Compound; Space group; Case; Functional; Phonon frequency at 50% of cumulative κ_lat (grain size 100 nm) [1/cm]; Phonon frequency at 90% of cumulative κ_lat (grain size 100 nm) [1/cm]
Ag1 Bi1 K2; Cmcm; at 300 K; r2SCAN+rVV10; 26; 95
Al2 Se2 Te1; I41md; at 300 K; r2SCAN+rVV10; 44; 142
tantalum(IV) oxide; I41/a; at 600 K; r2SCAN; 78; 252